DFT results

| compound | space group | case | functional | remark | result | experimental value |
|---|---|---|---|---|---|---|
| FeUGeN | #129 | - | r²SCAN | - | minimum uranium–nitrogen bond distance d_min 2.25 Å; minimum iron–germanium bond distance d_min 2.45 Å | - |
| chalcopyrite InAgS2 | #122 | under biaxial strain of -3% in the (001) plane | AM05 | - | theoretical band gap Eg 0.45 eV | unstrained InAgS2 (chalcopyrite, I-42d): band gap = 1.9 eV (direct, at unspecified low temperature, electroreflectance) |
| Sr3SbP | P21/c | - | r²SCAN+rVV10 | - | stiffness coefficient c44 22.7 GPa; stiffness coefficient c55 15.8 GPa; stiffness coefficient c66 19.8 GPa; stiffness coefficient c15 -1.0 GPa; stiffness coefficient c25 -1.2 GPa; stiffness coefficient c35 -5.8 GPa | - |
| SnAlSbO6 | #163 | point defect Al_Sn | r²SCAN with HSE06 band edges | further charges may be stable | free-to-bound emission linewidth at 300 K (electron capture in charge state 0) 0.71 eV | - |
| brannerite-type V2MnO6 | - | - | r²SCAN+U | - | me*[010] 1.4 m0; electron effective mass at 7° from the normal to the bc plane 2.0 m0; electron effective mass along a direction 7° from [001] 5.8 m0 | - |
| Pd3Nb | #194 | - | r²SCAN | - | shortest Pd–Pd bond length 2.73 Å; minimum niobium–palladium bond distance d_min 2.76 Å | - |
| InAsS | #11 | n-type conduction | r²SCAN + spin-orbit coupling | The undoped crystal's own electrons and holes change the coefficient by 10 μV/K or more up to 10²⁰ per cm³ at 300 K, up to 10²⁰ at 600 K and up to 10²¹ at 900 K, and the second set's often at heavier doping and lower temperature too. Those values hang on the overlap, and on giving electrons and holes the same relaxation time. r2SCAN can close a real gap. HSE06 gives these bands no gap | thermopower at 900 K for a doping level of 1e+19 cm⁻³ -18 uV/K; thermopower at 900 K for a doping level of 1e+20 cm⁻³ -37 uV/K; thermopower at 900 K for a doping level of 1e+21 cm⁻³ -98 uV/K | - |
| Be3ZnSe4 | #215 | point defect H_i | r²SCAN with HSE06 band edges | - | (-/+) charge transition level above the VBM 1.52 eV; (-/+) charge transition level below the CBM 2.04 eV | - |
| (001)-oriented AlFe2Ge surface | #123 | terminated by half a layer of Fe, with AlGe beneath | r²SCAN | - | outward relaxation of surface Fe atoms relative to the slab center -0.31 Å | - |
| Sn2Mg6Ge | #71 | - | r²SCAN | - | E above hull 9 meV atom⁻¹; E_coh 2.58 eV per atom; ρ 3.46 g/cm^3; formation energy with SOC -0.282 eV per atom | - |
| AgSn(SO4)2 | R-3 | - | r²SCAN | - | mean atoms-in-molecules (AIM) basin volume for Ag 19.2 Å³; mean atoms-in-molecules (AIM) basin volume for Sn 13.8 Å³; mean atoms-in-molecules (AIM) basin volume for S 3.5 Å³; mean atoms-in-molecules (AIM) basin volume for O 13.9 Å³ | - |
| Sr4Br7Cl | Pm | - | r²SCAN | - | CBM effective mass 0.35 m0 | - |
| MgCr2O4 | Cmcm | - | HSE | - | C33 387 GPa; C44 137 GPa; C66 120 GPa | - |
| pyrite-type ZnSe2 | Pa-3 | - | r²SCAN | - | EFG Vzz (Zn) 0.56 ×10²¹ V/m²; asymmetry parameter of the electric field gradient at Zn 0.00; magnitude of the Zn quadrupole coupling constant 1.65 MHz; highest Zn NQR frequency 0.496 MHz; EFG Vzz (Se) 48.7 ×10²¹ V/m²; asymmetry parameter of the electric field gradient at Se 0.00 | - |
| ordered ZnSe0.25S0.75 | #215 | point defect Li_Zn, optimal growth conditions for forming the defect | r²SCAN with HSE06 band edges | further charges may be stable | energy of defect formation with the Fermi level at the gap centre -0.01 eV | - |
| Ba4SrTe5 | I4/mmm | - | r²SCAN+rVV10 | - | modulus of rigidity 19.3 GPa; Young's modulus E 48.4 GPa; lateral contraction ratio ν 0.26; ρ 5.04 g/cm^3; bulk modulus under hydrostatic loading 33.0 GPa; universal anisotropy index (5G_V/GR + KV/KR − 6) 1.5 | - |
| KC3O4N3 | #12 | - | r²SCAN | - | me*[010] 0.80 m0; effective mass of electrons at an angle of 20° to [101] 2.2 m0; effective mass of electrons at an angle of 24° to [10−1] 7.3 m0 | - |
| CrRbSe2 | #160 | - | r²SCAN | - | V/N 24.9 Å3/atom | - |
| BaSeO4 | #14 | T/K = 300 | r²SCAN | - | cubic force at classical thermal amplitudes (% of harmonic) 16 | - |
| K2AuI5O15 | #36 | - | r²SCAN | - | hole effective mass along the a axis 2.9 m0; mh* along b 7.7 m0; hole mass parallel to the c-axis 12 m0 | - |
| MgCuAgF6 | #163 | - | r²SCAN | without LO-TO splitting | maximum zone-center phonon frequency (no LO-TO splitting) 473 cm^-1 | - |
| Ta9VO25 | I-4 | F on O's site, site 8g at 0.18 0.78 0.01 | r²SCAN with HSE06 band edges | further charges may be stable | ZPL energy for hole capture by the 0 charge state 3.23 eV; relaxation energy for hole capture in charge state 0 0.92 eV; average phonon energy for hole capture in charge state 0 94 meV; lower limit of the Huang-Rhys parameter for hole capture at q = 0 9.7; classical nonradiative hole-trapping barrier (defect charge 0 before capture) 1.46 eV; luminescence band maximum for radiative capture of a hole by the defect with charge 0 2.31 eV | - |
| Ga2BaGeSe6 | #1 | - | r²SCAN | - | modulus of rigidity 14 GPa; Young's modulus E 37 GPa | - |
| Cd2Mg2Se3Te | #160 | neutral point defect Cu_i, 32-atom simulation cell, with respect to the elemental phases | r²SCAN | - | E_f 2.08 eV | - |
| hexagonal BeO (10-10)/orthorhombic BaCO3 (100) heterojunction | - | - | r²SCAN+rVV10 with HSE06 band edges | - | Ev(film) - Ev(substrate) -1.04 eV; Ec(film) - Ec(substrate) 2.29 eV | - |
| MnIrP | P-62m | - | HSE | - | V/N 14.1 Å3/atom | - |
| Pd2Pt9Sb | P4/mmm | - | r²SCAN | - | mean net atomic charge of Pd from Bader analysis 0.17 e; mean net atomic charge of Pt from Bader analysis -0.16 e; mean net atomic charge of Sb from Bader analysis 1.10 e | - |
| ordered Sn0.25Ge0.75 | #160 | - | r²SCAN+SOC | - | density of states within about 0.4 eV of the Fermi energy 0.053 states/eV per atom | - |
| hexagonal Pr (0001)/hexagonal Zr (0001) interface | - | - | r²SCAN+rVV10 | - | ideal work of separation 2.51 J m-2; shortest film–substrate distance 3.14 Å; Φ(film) − Φ(substrate) -1.02 eV | - |
| Cu2NpRuO8 | Cmmm | 237Np Mössbauer spectrum | r²SCAN | - | chemical isomer shift of neptunium with respect to NpAl2 -57 mm/s | - |
| Zr2FeSrN4 | #63 | - | r²SCAN | - | ρλ along the worst axis 70.2 ×10⁻¹⁶ Ω m² | - |
| AgBeAs | P63/mmc | - | GGA-PBEsol | - | softest optical mode frequency at q = 0 (negative if unstable) -47.24 cm^-1 | - |